{"compound": "zinc-blende CdSe", "space_group": "F-43m", "method": "LAK", "conventional cell volume [Å³]": 243.6, "number of atoms in the cell": 8, "volume per atom [Å³]": 30.45}
{"compound": "Sn2SeH2", "space_group": "C2/m", "method": "rev-vdW-DF2", "conventional cell volume (20 atoms) [Å³]": 413.6}